Calculated properties

r2SCAN meta-GGA run on La4PSe2S (space group I4/mmm) finished: θD from the mean sound velocity = 293.9 K
DFT (PBEsol) run on ordered CdGe₀.₅Si₀.₅P₂ (space group I-4) finished: θD from the mean sound velocity = 356.1 K
SevenNet-0 (machine-learned potential) run on cubic rubidium nickel fluoride finished: θD from the mean sound velocity = 360.6 K; vs lab value: RbNiF3 (P63/mmc): Debye temperature 325 K (single crystal, calorimetric, low temperature, lattice part after subtracting calculated spin-wave specific heat, ac calorimetry)
PET-OMAD-S (machine-learned potential) run on Ga2BPAs2 (space group Imm2) finished: θD from the mean sound velocity = 411.5 K
DFT (PBEsol) run on NaCd₂GaSe₄ (space group I-42m) finished: θD from the mean sound velocity = 177.8 K